Simulation summary

crystal & symmetry & system & theory & calculated E$_g$ [eV] \\
\hline
Ta$_3$Nb$_2$O$_{11}$F$_2$ & Amm2 & - & r2SCAN+D4 & 0.0 \\
Ca2RhO4 & I41/acd & - & HSE06 hybrid DFT & 1.2 \\
PbGeI4 & C2/m & sheet, 3 layers & HISS+SOC & 2.6 \\
Sr$_2$ZnAsPO$_8$ & R3m & - & HSE06 hybrid DFT & 4.1 \\
Au$_3$Sb$_2$ & Ibam & - & r2SCAN meta-GGA & 0.0 \\
Sc$_3$Cu$_4$ & I4/mmm & (001)-plane biaxial strain: +1.6% & HISS & 0.0 \\
Mo$_3$WTe$_4$Se$_4$ & Pm & - & r2SCANh & 1.4 \\
LiSb3O8 & P21/c & - & r2SCAN meta-GGA & 2.0 \\